Computed values

## L12 YAl$_3$, partner: Mg(0001), face: (1 1 1)
r2SCAN results
work of adhesion W$_{ad}$ on Mg(0001) (r2SCAN): 1.63 J/m²
W$_{ad}$/W$_{coh}$ with Mg(0001) (r2SCAN): 1.333
interfacial energy with Mg(0001) (r2SCAN): 0.26 J/m²